Simulation summary

| compound | symmetry | system | lab value | functional | remark | theoretical electronic band gap [eV] |
|---|---|---|---|---|---|---|
| ordered Mg0.5Hg0.5Te | P-4m2 | - | - | HISS | - | 1.71 |
| GaZn2AuY | I-4m2 | - | - | hybrid DFT (HSE06) | - | 0.00 |
| Au2AgTeSe3I | Cm | - | - | DFT (PBEsol) | - | 0.40 |
| Zn3HgSeTe3 | R3m | - | - | GW (G₀W₀@HSE06) | - | 0.96 |
| ZrAlF7 | P2_1/c | - | - | hybrid DFT (HSE06) | - | 8.11 |
| Sn3SeTe2 | P-3m1 | on the lattice of Pb3SeTe2 | - | DFT-LDA | - | 0.00 |
| Y4AsTe2S | P2/m | - | - | r²SCAN+rVV10 | - | 0.00 |
| MoTaTi2C4 | P2/m | - | - | WC | - | 0.00 |
| C10H2CuF12O4 | P-1 | - | - | r²SCAN+D3(BJ)-ATM | - | 1.81 |
| alpha-ditantalum carbide | P-3m1 | - | band gap = 0 eV (a metal, no gap) | GW (G₀W₀@PBE) | - | 0.00 |
| CdGeAs1.5P0.5 | I-42d | random alloy | - | hybrid DFT (HSE06) | - | 0.81 |
| SnAu14As | Amm2 | - | - | DFT (r2SCAN) | - | 0.00 |
| ordered Sn0.25Si0.25Ge0.5 | P-4m2 | - | - | MS2 | - | 0.38 |
| RbSbO2 | C2/c | - | - | DFT (r2SCAN) | - | 2.52 |
| Al4NiPtAgRh | Pmmm | - | - | HSE12s | - | 0.00 |
| Re5S2Se4Te4 | P3m1 | - | - | hybrid DFT (HSE06) | - | 0.00 |
| LiSeAsS | Cm | - | - | hybrid DFT (HSE06) | - | 0.95 |
| RuPdCo6 | Pmm2 | - | - | DFT (PBEsol) | - | 0.00 |
| PdCr2B2 | Immm | - | - | hybrid DFT (HSE06) | not the ground state; doubtful | 0.00 |
| C12H12O4 | P2_1 | - | - | r²SCAN+rVV10 | - | 2.08 |
| NiRhTa4 | I422 | on the lattice of Ta4RhSn | - | hybrid DFT (HSE06) | - | 0.00 |
| Ba3Bi2As4 | C2/c | on the lattice of Ba3Bi2P4 | - | hybrid DFT (HSE06) | doubtful: the k-points may have missed a band edge, or a crossing of bands | 0.26 |
| C10H18O4S2 | P2_1/c | - | - | r²SCAN+rVV10 | - | 4.81 |
| BiAl2SbTe4 | P2/m | at 1 GPa | - | hybrid DFT (HSE06) | - | 0.00 |
| IrBa2KO4 | I4/mmm | - | - | DFT (r2SCAN) | - | 0.66 |
| Pm2BaF8 | C2/m | - | - | hybrid DFT (HSE06) | 4f levels left out | 9.24 |
| InAg8Au2Sb | C2/m | at 5 GPa | - | hybrid DFT (HSE06) | - | 0.00 |
| SnTiLi4N4 | C2/m | - | - | HSEsol | - | 2.41 |
| Tl2AuAsBr6 | P1 | - | - | hybrid DFT (HSE06) | - | 2.52 |
| Al3GaMn | Imma | spins ferromagnetic | - | DFT-LDA | - | 0.00 |
| GaNiSe2 | P-4m2 | - | - | LAK | - | 0.00 |
| BeCu2GeTe4 | I-4 | - | - | hybrid DFT (HSE06) | - | 0.68 |